ZnCuAuAg [Pmmm, orthorhombic] | r2SCAN meta-GGA | cell volume V 59.88 Å³ | number of formula units Z 1
Mo2NiO7 [R-3, rhombohedral] | r²SCAN+U | cell volume V (hexagonal axes, 30 atoms) 539.4 Å³
Ga2In2As3Sb [Pm, monoclinic] | DFT-LDA | cell volume V 208.6 Å³ | number of formula units Z 1 | volume per atom 26.08 Å³
Ag2SrGeS4 [Ama2, orthorhombic] | r2SCAN meta-GGA | cell volume V 719.0 Å³ | number of formula units Z 4
ZnGeS2 [R3m, rhombohedral] | r²SCAN+rVV10 | cell volume V (hexagonal axes) 249.8 Å³ | number of atoms in the cell 12
SnPBr [P3m1, trigonal] | r²SCAN+rVV10 | cell volume V (3 atoms) 80.61 Å³
t-HfO2 | PET-OMat-S+D3(BJ) (machine-learned potential) | cell volume V 66.16 Å³ | number of formula units Z 2
WTaB2 [C2, monoclinic] | DFT (PBEsol) | cell volume V (8 atoms) 85.20 Å³ | volume per atom 10.65 Å³